First-principles data

CoSe (R-3m), sheet, 1 layer by PBEsol+DMFT => Sommerfeld constant 5.672 mJ/(mol K²)
RuFe2Al3 intermetallic (P4/mmm), (110) face, d_slab = 4.1 Å by PBEsol+DMFT => Sommerfeld constant 106.32 mJ/(mol K²)